GaAlSe3 [Cm, no. 8], wavelength: 470, thickness: 400, diameter: 20, bias: 0.8, gap: HSE06, bands: semilocal by a photodiode's simulation (drift-diffusion, with HSE06's gap and AMSET on r2SCAN's bands) -> photodiode cut-off frequency 19.25 GHz, QE at 470 nm 61 %, bandwidth-efficiency product (BEP) 11.73 GHz, saturation current density J_sat 3977.3 A/cm²